[DFT-HSE06] Sr4ZrPb3O12 in P-1 (remark: doubtful: it includes the strain energy of another functional's geometry): energy of mixing from SrZrO3 and SrPbO3 in the Pnma structure = 0.212 meV/atom